Compound, Space group, Theory, Remark, Result
SiGe5C2, P3m1, GFN1-xTB (tight binding), -, unit cell volume 141.5 Å³; number of formula units Z 1; volume per atom 17.69 Å³
Mn2CoNi9, P4/mmm, MACE-MPA-0 (machine-learned potential), -, unit cell volume 135.6 Å³; number of atoms in the cell 12
Cs3Cd2VS6, "C2/c, no. 15", r2SCAN+rVV10, -, unit cell volume 1526 Å³; number of atoms in the cell 48
TlScS2, "P63/mmc, no. 194", DFT-PBEsol, -, unit cell volume 177.0 Å³; number of formula units Z 2
Ba2Sr2BeO5, "P-3m1, no. 164", DFT-r2SCAN, -, unit cell volume 182.8 Å³; number of formula units Z 1
α-NaMnO2, -, DFT-PBE, not the ground state, unit cell volume (Z = 2) 90.85 Å³
ScPd6Bi, Fm-3m, DFT-r2SCAN, -, unit cell volume 525.1 Å³; number of formula units Z 4
CaMgSe2, "R-3m, no. 166", r2SCANh, -, unit cell volume (hexagonal axes) 277.4 Å³; number of formula units Z 3
Ag6CS, "P-6m2, no. 187", DFT-PBE, -, unit cell volume 139.8 Å³; number of formula units Z 1; volume per atom 17.48 Å³
Sr3Mg2Sb4, "C2/m, no. 12", r2SCAN+rVV10, -, unit cell volume 570.2 Å³; number of formula units Z 2
Ba3BeN2S, "P4/mmm, no. 123", MACE-MPA-0 (machine-learned potential), -, unit cell volume (Z = 1) 173.7 Å³
LaBiScAlO6, "R3, no. 146", DFT-PBEsol, -, "unit cell volume (hexagonal axes, Z = 3) 360.1 Å³"
Ti4WMo3C4, "R3m, no. 160", r2SCAN+SOC, -, unit cell volume (hexagonal axes) 454.5 Å³; number of atoms in the cell 36
Ag2Zn2O3(O2), "P-4m2, no. 115", DFT-r2SCAN, -, unit cell volume 972.0 Å³; number of formula units Z 8
Zr2RuSi2, "Immm, no. 71", DFT-PBEsol, -, unit cell volume 164.2 Å³; number of atoms in the cell 10
LiLuO2, R-3m, DFT-PBE, -, "unit cell volume (hexagonal axes, Z = 3) 142.4 Å³; volume per atom 11.86 Å³"
ferberite (FeWO4), P2/c, DFT-r2SCAN, -, unit cell volume (12 atoms) 132.2 Å³
PdBi, P63/mmc, DFT-r2SCAN, -, unit cell volume (4 atoms) 90.52 Å³; volume per atom 22.63 Å³
TaW2Co2NiB3, "Pnma, no. 62", DFT-r2SCAN, -, unit cell volume (Z = 4) 371.5 Å³
TiVRhGa, "F-43m, no. 216", MACE-MPA-0 (machine-learned potential), -, unit cell volume 227.8 Å³; number of formula units Z 4
Cd2Ge, Fm-3m, DFT-PBEsol, -, unit cell volume (12 atoms) 271.7 Å³; volume per atom 22.64 Å³
BaRh3, R-3m, DFT-r2SCAN, -, "unit cell volume (hexagonal axes, 36 atoms) 696.2 Å³; volume per atom 19.34 Å³"
La2Ir3Ge5, "Ibam, no. 72", DFT-r2SCAN, -, unit cell volume (40 atoms) 758.0 Å³; volume per atom 18.95 Å³
LaAgAu, Immm, DFT-r2SCAN, -, unit cell volume 293.4 Å³; number of formula units Z 4
GeSn2N4, "Pm, no. 6", PET-MAD-S 1.6 (machine-learned potential), -, unit cell volume 211.4 Å³; number of formula units Z 2
Sr2MgZn, "P4/mmm, no. 123", DFT-r2SCAN, -, unit cell volume (4 atoms) 132.2 Å³
ZnInSnN3, Cc, DFT-PBEsol, -, unit cell volume 338.4 Å³; number of atoms in the cell 24
TiNiP, "Pnma, no. 62", r2SCAN+rVV10, -, unit cell volume 146.6 Å³; number of formula units Z 4
Na2CaBr4, I4/mmm, DFT-r2SCAN, -, unit cell volume (14 atoms) 481.5 Å³
Pa2C2S, "P-3m1, no. 164", DFT-r2SCAN, -, unit cell volume 89.85 Å³; number of formula units Z 1; volume per atom 17.97 Å³
MgHgS2, "P-4m2, no. 115", DFT (LDA), -, unit cell volume 94.05 Å³; number of formula units Z 1; volume per atom 23.51 Å³
MgGa2Te4, "R-3m, no. 166", DFT (LDA), -, "unit cell volume (hexagonal axes, Z = 3) 628.3 Å³"